NiPd₄O₅ (#84), temperature: 300 | Boltzmann equation in r2SCAN+U (remark: without scattering by spins) | mean lattice thermal conductivity in r2SCAN+U at 300 K 44.2 W/(m K) | lattice thermal conductivity in its worst direction at 300 K by the Boltzmann equation in r2SCAN+U 41.27 W/(m K) | ratio of the best direction's lattice thermal conductivity to the worst's at 300 K by the Boltzmann equation in r2SCAN+U 1.22